DFT results

According to r²SCAN shifted to the HSE06 gap with spin–orbit coupling, trigonal SrAgIrF6 (P-31c, no. 163) has an onset of direct absorption at 1 per μm of 3.83 eV, a calculated onset above band gap of 0.38 eV, an onset of direct absorption at 10 per μm of 5.53 eV, a direct absorption at 589 nm of 0.00 per μm and an efficiency of an ideal solar cell 0.5 μm thick by direct absorption of 0.4 %.

At the r2SCAN level, tetragonal Ti2Ni2GeSb (I-42d, no. 122) shows a rms displacement along one axis at 0 K (Ti) of 0.042 Å, a rms displacement along one axis at 0 K (Ni) of 0.040 Å, a rms displacement along one axis at 0 K (Ge) of 0.038 Å and a rms displacement along one axis at 0 K (Sb) of 0.032 Å.

At the r²SCAN+rVV10 level, monoclinic ZrSeTe (C2/m, no. 12) (-1.6% uniaxial deformation along [100]) shows a density of states within about 0.2 eV of the Fermi level of 0.078 states/eV per atom, an energy relative to the unstrained cell of 0.704 meV/atom and a uniaxial stress, positive in tension of -0.516 GPa.

According to r2SCAN, hexagonal Ca2Au3In6 (P-62m, no. 189) has a unscreened plasma energy of free electrons of 3.97 eV, a least unscreened plasma energy over polarisations of 3.26 eV, a lowest plasmon of 10.65 eV, a plasmonic quality −ε1/ε2 at 633 nm of 0.17, a sunlight absorbed by an opaque piece of 34 % and a daylight through a 10 nm film of 21 %.